| Compound | Space group | System | Functional | Enthalpy of solution of Fe substituting for Ta [eV] | Heat of solution of iron on the tantalum sublattice at the solubility limit [eV] | Volume change per Fe atom substituting for Ta [Å3] |
|---|---|---|---|---|---|---|
| ZrTa2N | P4/nmm, tetragonal | isolated Fe impurity | PBEsol | 0.31 | 0.76 | -7.4 |